SevenNet-l3i5 (machine-learned potential) run on Y3IrO [Cmcm] finished: conventional cell volume = 404.8 Å³, number of atoms in the cell = 20